According to DFT-r2SCAN, Y2Ga2Sn (P4/mbm) has a reflectivity (450 nm) of 56 %, a reflectivity (550 nm) of 55 %, a reflectivity (633 nm) of 55 % and a reflectivity (650 nm) of 54 %. At the r²SCAN+rVV10 level, Rb<sub>2</sub>IrBr<sub>2</sub>Cl<sub>4</sub> (I4/mmm, #139) shows a reflectivity (450 nm) of 12 %, a reflectivity (550 nm) of 10 %, a reflectivity (633 nm) of 10 % and a reflectivity (650 nm) of 10 %. At the DFT-r2SCAN level, SrCa<sub>2</sub>Zn<sub>2</sub>Ga<sub>2</sub> (R-3m, #166) shows a reflectivity (450 nm) of 46 %, a reflectivity (550 nm) of 62 %, a reflectivity (633 nm) of 64 % and a reflectivity (650 nm) of 63 %. At the DFT-r2SCAN level, YRh<sub>6</sub>In<sub>5</sub> (Cmmm, #65) shows a reflectivity (450 nm) of 48 %, a reflectivity (550 nm) of 49 %, a reflectivity (633 nm) of 49 % and a reflectivity (650 nm) of 49 %. According to DFT-r2SCAN, SrMg<sub>2</sub>Rh (Cmcm, #63) has a reflectivity (450 nm) of 57 %, a reflectivity (550 nm) of 60 %, a reflectivity (633 nm) of 62 % and a reflectivity (650 nm) of 62 %. According to DFT-r2SCAN, LaPd2Au3 (Imm2) has a reflectivity (450 nm) of 54 %, a reflectivity (550 nm) of 57 %, a reflectivity (633 nm) of 58 % and a reflectivity (650 nm) of 57 %. According to DFT-r2SCAN, TiMn<sub>2</sub>Ga<sub>4</sub> (I4/mmm, #139) has a reflectivity (450 nm) of 48 %, a reflectivity (550 nm) of 50 %, a reflectivity (633 nm) of 48 % and a reflectivity (650 nm) of 48 %. According to DFT-r2SCAN, Sc<sub>2</sub>Ni<sub>3</sub>Rh<sub>3</sub> (Pmmm, #47) has a reflectivity (450 nm) of 58 %, a reflectivity (550 nm) of 56 %, a reflectivity (633 nm) of 53 % and a reflectivity (650 nm) of 53 %. At the r²SCAN+rVV10 level, Bi<sub>3</sub>Te<sub>4</sub> (Cmmm, #65) shows a reflectivity (450 nm) of 64 %, a reflectivity (550 nm) of 67 %, a reflectivity (633 nm) of 67 % and a reflectivity (650 nm) of 66 %. At the DFT-r2SCAN level, Nb3Mo2Ir (Cmmm) shows a reflectivity (450 nm) of 58 %, a reflectivity (550 nm) of 66 %, a reflectivity (633 nm) of 69 % and a reflectivity (650 nm) of 69 %. At the DFT-r2SCAN level, TiAl3 (P63/mmc) shows a reflectivity (450 nm) of 53 %, a reflectivity (550 nm) of 51 %, a reflectivity (633 nm) of 54 % and a reflectivity (650 nm) of 55 %. According to r²SCAN+rVV10, CaCuBi (P63/mmc) has a reflectivity (450 nm) of 54 %, a reflectivity (550 nm) of 59 %, a reflectivity (633 nm) of 55 % and a reflectivity (650 nm) of 55 %. According to DFT-r2SCAN, CaAl<sub>2</sub>Ge<sub>2</sub> (P6<sub>3</sub>/mmc, #194) has a reflectivity (450 nm) of 51 %, a reflectivity (550 nm) of 45 %, a reflectivity (633 nm) of 43 % and a reflectivity (650 nm) of 42 %. According to DFT-r2SCAN, MgCoGe2 (Cmcm) has a reflectivity (450 nm) of 52 %, a reflectivity (550 nm) of 51 %, a reflectivity (633 nm) of 53 % and a reflectivity (650 nm) of 54 %. At the DFT-r2SCAN level, SrCu<sub>2</sub>ZnGa (Imm2, #44) shows a reflectivity (450 nm) of 65 %, a reflectivity (550 nm) of 76 %, a reflectivity (633 nm) of 74 % and a reflectivity (650 nm) of 73 %. At the DFT-r2SCAN level, SrNi3In2 (P6/mmm) shows a reflectivity (450 nm) of 42 %, a reflectivity (550 nm) of 41 %, a reflectivity (633 nm) of 56 % and a reflectivity (650 nm) of 58 %.